1. LaPdAu₁₁ [C2/m]: r²SCAN volume-normalized absorption cross section of a small nanosphere in water (400–700 nm) 21 μm²/μm³, volume-normalized absorption cross section of a small nanosphere in water (700–1350 nm) 4.4 μm²/μm³
2. Pd₈Sn₂Sb [C2/m]: r²SCAN DOS(E_F) (with SOC) 0.40 per eV per atom
3. PtGaSn [F4̄3m]: r²SCAN volume-normalized absorption cross section of a small nanosphere in water (400–700 nm) 17 μm²/μm³, volume-normalized absorption cross section of a small nanosphere in water (700–1350 nm) 5.6 μm²/μm³
4. amorphous zirconium strontium oxide (Sr/(Zr+Sr) = 0.39): r2SCAN+rVV10 (remark: a learned potential made the glass; this method failed its lab check; its conductivities tend to be low) AF thermal conductivity at 300 K 0.789 W/(m·K), D_th at 300 K 0.355 mm²/s
5. Bi₂ScIrO₈ [Cmmm]: r²SCAN bismuth 6s density of states at the Fermi energy per eV per bismuth atom 0.25, bismuth 6p density of states at the Fermi energy per eV per bismuth atom 0.024, scandium 3d density of states at the Fermi energy per eV per scandium atom 0.065, iridium 5d density of states at the Fermi energy per eV per iridium atom 0.63, oxygen 2p density of states at the Fermi energy per eV per oxygen atom 0.21
6. Eu₃S₂F₄ [I4/mmm]: r²SCAN E_coh 5.18 eV/atom, theoretical density 6.43 g/cm^3
7. R3m BaTiO3(11-20) on Pmc21 InGaN2(100) [wurtzite (11-20)]: r2SCAN+rVV10 ideal work of separation (W_sep) 1.41 J m-2, smallest cross-interface atomic separation 1.89 Å
8. CaScVO4 [Pnma]: r²SCAN largest local moment 1.47 Bohr magnetons, magnetisation μ_0M 0.00 T, energy by which FM order is favored over the best competing order -37 meV per magnetic atom
9. Rb2U3SnS8 [R3m], 119Sn Mössbauer spectrum: r2SCAN+rVV10 δ(Sn) relative to CaSnO₃ or SnO₂ 3.26 mm/s, Sn quadrupole splitting 0.73 mm/s, principal EFG component V_zz at the Sn site -8.82 ×10²¹ V/m², EFG asymmetry parameter η at the Sn site 0.00
10. Ni₄Rh₇Ir [P1̄], 193Ir Mössbauer spectrum: r²SCAN isomer shift at Ir nuclei with respect to a metallic Ir absorber 0.96 mm/s
11. LiSrAs [Pnma], temperature: 600 K: r²SCAN cubic anharmonic force as a percentage of the harmonic force at classical thermal displacements 24, percent 4-phonon contribution to τ⁻¹ of heat-carrying phonons 20, coherences' conductivity κ_C as a percentage of total lattice thermal conductivity 15
12. amorphous lanthanum aluminum silicon hafnium oxide (Al/(La+Al+Si+Hf) = 0.23, Si/(La+Al+Si+Hf) = 0.19, Hf/(La+Al+Si+Hf) = 0.1): r²SCAN (remark: a learned potential made the glass) static k value 16.427
13. BaPt4Sn2 [I4/mcm]: r²SCAN n(Ba 5p) per atom summed over filled states 6.0, DOS-weighted average of E − E_F over occupied Ba 5p states -13.50 eV, n(Pt 5d) per atom summed over filled states 9.2, DOS-weighted average of E − E_F over occupied Pt 5d states -3.09 eV, n(Sn 5s) per atom summed over filled states 1.5, DOS-weighted average of E − E_F over occupied Sn 5s states -8.10 eV
14. LiPaVO5 [C2/c]: r2SCAN shifted to the HSE06 gap calculated optical absorption onset relative to E_g 0.00 eV, lowest photon energy with direct absorption coefficient α_dir ≥ 10 μm⁻¹ 2.53 eV, absorption coefficient at 589 nm from direct transitions 0.00 per μm, maximum theoretical PV efficiency for a 0.5-micrometer-thick absorber (direct absorption only) 17.6 %
15. Li2AgNpS4 [P2/m]: r²SCAN DOS-weighted average of E − E_F over occupied S 3p states -2.73 eV
16. TlCuSe₄ [Pna2₁]: Boltzmann equation in r2SCAN+rVV10 fraction of the phonon thermal conductivity carried by interband tunneling at 300 K (r2SCAN BTE) 34.00 %, lattice thermal conductivity anisotropy ratio κ_max/κ_min at 300 K (BTE, r2SCAN) 2.33, lattice thermal conductivity along the least conductive direction at 300 K (BTE, r2SCAN) 0.21 W/(m·K), ⟨Γ/ω⟩ (phonon BTE, r2SCAN, 300 K) 5.20 %, r²SCAN+rVV10 κ_l,avg at T = 300 K 0.32 W/(m·K)